compound & symmetry & theory & remark & result \\
\hline
Y$_{5}$Au$_{2}$Bi & I4/mcm, #140 & r2SCAN & - & free-carrier plasma energy without interband screening 2.07 eV; unscreened plasma energy (minimum over polarisation directions) 1.89 eV; position of the lowest plasmon resonance 13.04 eV; quasi-static Q$_{LSPR}$ (−ε$_{1}$/ε$_{2}$) at 633 nm 0.17; solar energy absorption of an opaque layer 48 %; fraction of daylight transmitted by a 10-nm-thick film 41 % \\
P6$_{3}$/mmc Er(10$\bar{1}$0) grown on R$\bar{3}$m Bi$_{2}$Te$_{3}$(0001) & - & r2SCAN+rVV10 & this method failed a lab check: work of separation & W$_{sep}$ 2.24 J/m² \\
EuRuAs & P4/nmm, #129 & HSE06+D3(BJ) & - & elastic modulus C$_{13}$ 53.90 GPa; elastic modulus C$_{33}$ 88.14 GPa; elastic modulus C$_{44}$ 33.84 GPa; largest local spin magnetic moment μ$_{spin}$ 7.110 μB; Hill-averaged Poisson ratio 0.252; longitudinal sound velocity v$_{l}$ (polycrystalline) 4.051 km s⁻¹ \\
VSi$_{2}$ & Fddd, #70 & PBEsol & - & electron-phonon coupling constant λ 0.248; electronic MFP λ$_{e}$ (T = 300 K) 7.357 nm \\